DFT results

1. Pt6Mn5Cu (C2/m): HSE06 (remark: not the ground state) computed band gap 0.0 eV
2. YRuIr (Imma): HSE06 computed band gap 0.0 eV
3. orthorhombic Co1 Ge1 Pt1 Si1 (Pmc2_1): HSE06 computed band gap 0.0 eV
4. ZnWO4 (P2/c): DD-r2SCANH with spin-orbit coupling computed band gap 5.0 eV
5. orthorhombic Ca7 In1 N4 (Pbam): HSE06 computed band gap 0.0 eV
6. triclinic C4H10Br2CuN10 (P-1), pressure: 4 GPa: HSEsol computed band gap 2.9 eV
7. tetragonal Bi1 Ga2 P1 (I-42d): rev-vdW-DF2 computed band gap 0.0 eV
8. monoclinic Ge2 In1 Li1 O6 (C2/c): r2SCAN computed band gap 3.3 eV
9. orthorhombic C8H6CdCl2N4 (Cmcm): HSE06 computed band gap 3.2 eV
10. orthorhombic Se3 Ta1 Tl1 (Pnma): r2SCAN+rVV10 computed band gap 0.4 eV
11. tetragonal Cd4 Cu1 O5 (I4/m): r2SCANh computed band gap 0.4 eV
12. trigonal Ca2 Cd1 Cs3 F9 (P-3m1): HSE06 computed band gap 7.8 eV
13. tetragonal Ba3 Ir1 O7 (P4/mbm): r2SCAN computed band gap 0.0 eV
14. C10H11Br2CuNO5S (P-1): HSE06 computed band gap 2.9 eV
15. Mg5Sb (Cmmm): r2SCAN computed band gap 0.0 eV
16. monoclinic C13H18O2S5 (C2/c): r2SCAN+rVV10 computed band gap 2.4 eV
17. MgCd3S4 (R3m): r2SCAN+D3(BJ) computed band gap 1.9 eV
18. Hf2SnTiO8 (Cmm2): MVS computed band gap 2.9 eV
19. Cs2Mg2S3 (C2/m): r2SCAN+rVV10 computed band gap 2.9 eV
20. triclinic Al1 Cr3 Li4 O8 (P-1): r2SCAN+U computed band gap 3.6 eV
21. trigonal Ba2 Ca1 Se3 (P-3m1): HSE06 computed band gap 2.7 eV
22. chalcopyrite CaGeN2: r2SCAN computed band gap 3.4 eV
23. rhombohedral Ag1 I1 O2 Sr2 (R-3m): PBEsol computed band gap 2.7 eV
24. monoclinic Se3 Te3 (Cm): HSE06 computed band gap 0.6 eV [measured: Se0.5Te0.5 (alloy, P3121): optical gap 0.75 eV (approximate, nominal composition, optical absorption)]